Simulation summary

formula & symmetry & method & result \\
\hline
Au$_{4}$CuScZn$_{2}$ & R-3m & r2SCAN & quadrupole coupling size (Cu) 2.78 MHz; highest NQR line (Cu) 1.39 MHz; field gradient Vzz (Zn) 1.27 ×10²¹ V/m²; field gradient's asymmetry (Zn) 0.00; quadrupole coupling size (Zn) 3.75 MHz; highest NQR line (Zn) 1.12 MHz \\
AsLa$_{4}$P$_{2}$S & Imma & r²SCAN+rVV10 & quadrupole coupling size (S) 0.934 MHz; highest NQR line (S) 0.511 MHz \\
CHfInZr & R3m & r2SCAN & quadrupole coupling size (Zr) 16.4 MHz; highest NQR line (Zr) 4.91 MHz; field gradient Vzz (In) -26.1 ×10²¹ V/m²; field gradient's asymmetry (In) 0.00; quadrupole coupling size (In) 487 MHz; highest NQR line (In) 81.1 MHz \\
NaNiSe$_{3}$U & Cmcm & r2SCAN & quadrupole coupling size (Ni) 18.6 MHz; highest NQR line (Ni) 10.7 MHz \\
Rh2InAs & P21/c & r2SCAN & quadrupole coupling size (As) 53.6 MHz; highest NQR line (As) 30.1 MHz \\
CoGaNd & Pnma & r2SCAN & quadrupole coupling size (Ga) 17.5 MHz; highest NQR line (Ga) 9.86 MHz \\
Al$_{3}$Ca$_{2}$Ir & P6$_{3}$/mmc & r2SCAN & quadrupole coupling size (Al) 8.81 MHz; highest NQR line (Al) 2.56 MHz \\
AlF$_{6}$GaV & P312 & r²SCAN+U & quadrupole coupling size (Al) 1.20 MHz; highest NQR line (Al) 0.359 MHz; field gradient Vzz (V) 1.58 ×10²¹ V/m²; field gradient's asymmetry (V) 0.00; quadrupole coupling size (V) 1.99 MHz; highest NQR line (V) 0.427 MHz \\
CaAu2Zn2Ga & P-3m1 & r2SCAN & quadrupole coupling size (Zn) 18.4 MHz; highest NQR line (Zn) 5.53 MHz; field gradient Vzz (Ga) 0.30 ×10²¹ V/m²; field gradient's asymmetry (Ga) 0.00; quadrupole coupling size (Ga) 1.23 MHz; highest NQR line (Ga) 0.615 MHz \\
GaGeSe$_{5}$Sr$_{2}$ & Cmc2$_{1}$ & r²SCAN+rVV10 & quadrupole coupling size (Ge) 29.0 MHz; highest NQR line (Ge) 4.83 MHz \\
BaH$_{8}$Mg$_{2}$Mn & P-3m1 & r2SCAN & quadrupole coupling size (Mg) 2.88 MHz; highest NQR line (Mg) 0.864 MHz; field gradient Vzz (Mn) 8.53 ×10²¹ V/m²; field gradient's asymmetry (Mn) 0.04; quadrupole coupling size (Mn) 68.1 MHz; highest NQR line (Mn) 20.4 MHz \\
Au$_{2}$Cu$_{2}$In & C2/m & r2SCAN & quadrupole coupling size (In) 90.1 MHz; highest NQR line (In) 14.9 MHz \\
K2Co(SO4)2·6H2O & P21/c & r²SCAN+U & quadrupole coupling size (Co) 107 MHz; highest NQR line (Co) 22.4 MHz; field gradient Vzz (S) -0.77 ×10²¹ V/m²; field gradient's asymmetry (S) 0.50; quadrupole coupling size (S) 1.30 MHz; highest NQR line (S) 0.674 MHz \\
InPZn & R-3m & r2SCAN & quadrupole coupling size (In) 45.0 MHz; highest NQR line (In) 7.50 MHz; field gradient Vzz (P) 1.83 ×10²¹ V/m²; field gradient's asymmetry (P) 0.00 \\
Hf$_{2}$Ni$_{2}$Sn & Cmmm & r2SCAN & quadrupole coupling size (Ni) 28.1 MHz; highest NQR line (Ni) 14.6 MHz; field gradient Vzz (Sn) -16.3 ×10²¹ V/m²; field gradient's asymmetry (Sn) 0.80 \\
Ca$_{2}$MoO$_{6}$Zr & P2$_{1}$/c & r²SCAN+U & quadrupole coupling size (Zr) 24.1 MHz; highest NQR line (Zr) 6.89 MHz; field gradient Vzz (Mo) -12.7 ×10²¹ V/m²; field gradient's asymmetry (Mo) 0.18; quadrupole coupling size (Mo) 6.77 MHz; highest NQR line (Mo) 2.02 MHz \\
Na$_{6}$O$_{6}$Os & R-3 & r2SCAN & quadrupole coupling size (O) 4.75 MHz; highest NQR line (O) 1.41 MHz \\
BaF$_{8}$Na$_{2}$Th & C2 & r2SCAN & quadrupole coupling size (Th) 1909 MHz; highest NQR line (Th) 570 MHz \\
KZnAuTe2 & Cmme & r²SCAN+rVV10 & quadrupole coupling size (Zn) 3.09 MHz; highest NQR line (Zn) 0.918 MHz; field gradient Vzz (Te) 17.4 ×10²¹ V/m²; field gradient's asymmetry (Te) 0.72 \\
AlTaTi$_{2}$ & Cmcm & r2SCAN & quadrupole coupling size (Ta) 369 MHz; highest NQR line (Ta) 71.0 MHz; field gradient Vzz (Al) -0.20 ×10²¹ V/m²; field gradient's asymmetry (Al) 0.91; quadrupole coupling size (Al) 0.724 MHz; highest NQR line (Al) 0.194 MHz \\
CuNi$_{2}$Ti$_{2}$ & P4/mbm & r2SCAN & quadrupole coupling size (Ni) 21.5 MHz; highest NQR line (Ni) 10.9 MHz; field gradient Vzz (Cu) 3.95 ×10²¹ V/m²; field gradient's asymmetry (Cu) 0.00; quadrupole coupling size (Cu) 21.0 MHz; highest NQR line (Cu) 10.5 MHz \\
KH2ICl8 & P-1 & r²SCAN+rVV10 & quadrupole coupling size (H) 0.151 MHz; highest NQR line (H) 0.114 MHz; field gradient Vzz (I) 1.72 ×10²¹ V/m²; field gradient's asymmetry (I) 0.37; quadrupole coupling size (I) 28.6 MHz; highest NQR line (I) 8.36 MHz \\
Sr$_{2}$Ga$_{2}$F$_{10}$·H$_{2}$O & Cmce & r2SCAN & quadrupole coupling size (H) 0.218 MHz; highest NQR line (H) 0.171 MHz \\
CaFeLaNiO$_{6}$ & Pc & r²SCAN+U & quadrupole coupling size (La) 43.8 MHz; highest NQR line (La) 9.05 MHz; field gradient Vzz (Ni) -0.23 ×10²¹ V/m²; field gradient's asymmetry (Ni) 0.72; quadrupole coupling size (Ni) 0.918 MHz; highest NQR line (Ni) 0.497 MHz \\
AcInLi$_{2}$S$_{4}$ & I-42m & r2SCAN & quadrupole coupling size (In) 14.5 MHz; highest NQR line (In) 2.41 MHz; field gradient Vzz (Ac) -2.22 ×10²¹ V/m²; field gradient's asymmetry (Ac) 0.00; field gradient Vzz (S) 7.53 ×10²¹ V/m²; field gradient's asymmetry (S) 0.41 \\
CaO$_{12}$Pu$_{3}$Rb$_{4}$ & Im-3m & r²SCAN+U & quadrupole coupling size (Ca) 0.089 MHz; highest NQR line (Ca) 0.019 MHz \\
NiPdCu2 & P4/mmm & r2SCAN & quadrupole coupling size (Pd) 48.8 MHz; highest NQR line (Pd) 14.5 MHz; field gradient Vzz (Cu) 1.35 ×10²¹ V/m²; field gradient's asymmetry (Cu) 0.58; quadrupole coupling size (Cu) 7.17 MHz; highest NQR line (Cu) 3.78 MHz \\
calcium nitride chloride & R-3m & r2SCAN & quadrupole coupling size (N) 0.540 MHz; highest NQR line (N) 0.405 MHz; field gradient Vzz (Cl) 2.67 ×10²¹ V/m²; field gradient's asymmetry (Cl) 0.00; quadrupole coupling size (Cl) 5.27 MHz; highest NQR line (Cl) 2.63 MHz \\
Cu$_{2}$F$_{8}$Ti & C2/m & r²SCAN+U+rVV10 & quadrupole coupling size (Ti) 17.8 MHz; highest NQR line (Ti) 3.79 MHz \\
Hf2NbMn9 & R-3m & r2SCAN & quadrupole coupling size (Nb) 26.9 MHz; highest NQR line (Nb) 4.34 MHz \\
Cl$_{2}$HN$_{3}$Sr$_{6}$ & P-3m1 & r2SCAN & quadrupole coupling size (Cl) 3.73 MHz; highest NQR line (Cl) 1.87 MHz \\
Li$_{2}$Rb$_{2}$S$_{4}$Zr & C2/m & r2SCAN & quadrupole coupling size (Li) 0.045 MHz; highest NQR line (Li) 0.023 MHz; field gradient Vzz (Zr) -5.16 ×10²¹ V/m²; field gradient's asymmetry (Zr) 0.60; quadrupole coupling size (Zr) 22.0 MHz; highest NQR line (Zr) 6.21 MHz \\